La<sub>3</sub>Zn<sub>2</sub>Ga<sub>4</sub> (C2/m); r2SCAN; stiffness matrix element C<sub>11</sub> 105 GPa; stiffness matrix element C<sub>12</sub> 53.9 GPa; stiffness matrix element C<sub>13</sub> 25.8 GPa; stiffness matrix element C<sub>22</sub> 122 GPa; stiffness matrix element C<sub>23</sub> 48.5 GPa; stiffness matrix element C<sub>33</sub> 124 GPa
KC<sub>6</sub>OF<sub>5</sub>·2H<sub>2</sub>O (C2/c); r2SCAN+rVV10; stiffness matrix element C<sub>44</sub> 5.9 GPa; stiffness matrix element C<sub>55</sub> 8.2 GPa; stiffness matrix element C<sub>66</sub> 9.5 GPa; stiffness matrix element C<sub>15</sub> -5.0 GPa; stiffness matrix element C<sub>25</sub> -2.3 GPa; stiffness matrix element C<sub>35</sub> 2.4 GPa
PdGeTe<sub>4</sub> (P2/m); r2SCAN+rVV10; stiffness matrix element C<sub>44</sub> 37.6 GPa; stiffness matrix element C<sub>55</sub> 30.9 GPa; stiffness matrix element C<sub>66</sub> 30.1 GPa; stiffness matrix element C<sub>15</sub> 0.4 GPa; stiffness matrix element C<sub>25</sub> 17.7 GPa; stiffness matrix element C<sub>35</sub> -15.1 GPa
LaYAu (Amm2); r2SCAN; stiffness matrix element C<sub>44</sub> 11.0 GPa; stiffness matrix element C<sub>55</sub> 24.4 GPa; stiffness matrix element C<sub>66</sub> 25.0 GPa
Gd<sub>5</sub>V<sub>2</sub>O<sub>12</sub> (C2); r2SCAN+U; stiffness matrix element C<sub>11</sub> 293 GPa; stiffness matrix element C<sub>12</sub> 105 GPa; stiffness matrix element C<sub>13</sub> 119 GPa; stiffness matrix element C<sub>22</sub> 245 GPa; stiffness matrix element C<sub>23</sub> 85.4 GPa; stiffness matrix element C<sub>33</sub> 245 GPa
Y<sub>2</sub>BC (C2/m); r2SCAN+rVV10; stiffness matrix element C<sub>11</sub> 79.9 GPa; stiffness matrix element C<sub>12</sub> 31.6 GPa; stiffness matrix element C<sub>13</sub> 31.3 GPa; stiffness matrix element C<sub>22</sub> 156 GPa; stiffness matrix element C<sub>23</sub> 20.7 GPa; stiffness matrix element C<sub>33</sub> 237 GPa
UMn2 (Fd-3m); r2SCAN; stiffness matrix element C<sub>11</sub> 156 GPa; stiffness matrix element C<sub>12</sub> 24.3 GPa; stiffness matrix element C<sub>44</sub> 66.4 GPa
CdZnO<sub>2</sub> (Cm); r2SCAN; stiffness matrix element C<sub>46</sub> -1.8 GPa
CrB (Pnma); r2SCAN; stiffness matrix element C<sub>44</sub> 226 GPa; stiffness matrix element C<sub>55</sub> 160 GPa; stiffness matrix element C<sub>66</sub> 267 GPa
Sr2Pd2In3 (C2/m); r2SCAN; stiffness matrix element C<sub>44</sub> 44.7 GPa; stiffness matrix element C<sub>55</sub> 24.7 GPa; stiffness matrix element C<sub>66</sub> 21.3 GPa; stiffness matrix element C<sub>15</sub> 0.8 GPa; stiffness matrix element C<sub>25</sub> 0.3 GPa; stiffness matrix element C<sub>35</sub> 16.6 GPa
CaRhSn (P4/nmm); r2SCAN; stiffness matrix element C<sub>11</sub> 118 GPa; stiffness matrix element C<sub>12</sub> 43.2 GPa; stiffness matrix element C<sub>13</sub> 41.7 GPa; stiffness matrix element C<sub>33</sub> 96.6 GPa; stiffness matrix element C<sub>44</sub> 23.5 GPa; stiffness matrix element C<sub>66</sub> 54.6 GPa
AuF4 (Fdd2); r2SCAN and HSE06; stiffness matrix element C<sub>44</sub> 8.9 GPa; stiffness matrix element C<sub>55</sub> 4.6 GPa; stiffness matrix element C<sub>66</sub> 32.1 GPa